{"formula": "NaCu2ZrCl8", "sg": "P-1", "xc": "r²SCAN+rVV10", "site-resolved magnetic moment (Cu) [μ_B]": 0.36}
{"formula": "Ti3SnO8", "sg": "Cmmm", "xc": "r²SCAN+U+rVV10", "shear elastic modulus [GPa]": 113, "Young's modulus E [GPa]": 291}
{"formula": "TiNb2Te4", "sg": "C2/m", "xc": "r2SCAN", "ρλ along the worst axis [×10⁻¹⁶ Ω m²]": 72.9, "charge-current spin polarization Pj [%]": 27}
{"formula": "SrTiO3(100) on top of TmNiSb(100)", "xc": "r²SCAN+rVV10", "work per unit area to separate the interface into two free surfaces [J m-2]": 1.74, "minimum atom–atom distance between film and substrate [Å]": 1.82, "interface dipole potential [eV]": -0.02}
{"formula": "LaZnAl2", "sg": "Pnma", "xc": "r2SCAN", "abs. cross section per particle volume (small sphere in water, 400–700 nm) [μm²/μm³]": 14, "abs. cross section per particle volume (small sphere in water, 700–1350 nm) [μm²/μm³]": 5.8}
{"formula": "La2SnI2", "sg": "P-3m1", "xc": "r²SCAN+rVV10 shifted to the HSE06 gap", "RI at 589 nm (polarization ⊥ c)": 1.89, "nc(589 nm)": 3.08}
{"formula": "caesium metavanadate", "sg": "Pbcm", "case": "evaluated at temperature T = 300 K", "xc": "r2SCAN", "frequency at which the normalised accumulated lattice thermal conductivity reaches 90% [cm^-1]": 789}
{"formula": "Ga3B4Sb7", "sg": "R3m", "xc": "PET-OMat-S (machine-learned potential)", "elastic tensor component C44 [GPa]": 30.83, "isotropic Poisson ratio (VRH)": 0.268, "hardness (Vickers, empirical estimate) [GPa]": 5.347, "isotropic aggregate VP [km s⁻¹]": 4.424, "polycrystalline shear wave velocity [km s⁻¹]": 2.490, "θD from elastic constants [K]": 290.3}
{"formula": "LaSc3S4", "sg": "Pm-3m", "case": "-1.5% biaxial strain in the (001) plane", "xc": "HSE06", "minimum optical phonon frequency ω_min at the Γ point (imaginary modes negative) [cm^-1]": 92.53}
{"formula": "Li4CuNpO6", "sg": "C2", "xc": "r2SCAN", "theoretical energy gap [eV]": 0.9}
{"formula": "orthorhombic calcium titanium oxide", "xc": "HSE06", "electronic dielectric constant": 5.01, "optical refractive index": 2.24, "birefringence Δn": 0.008, "sub-bandgap reflectance": 0.146, "electronic part of the polarisability (αel) [Å³ per formula unit]": 7.61, "measured": "electronic permittivity = 6 (square of refractive index), refractive index = 2.33 (orthorhombic, at 589 nm), size of the birefringence = 0.017 (perovskite, at 589 nm)"}
{"formula": "Ca3Ni2O6", "sg": "R-3c", "xc": "r²SCAN+U+rVV10", "shear elastic modulus [GPa]": 85, "Young's modulus E [GPa]": 214}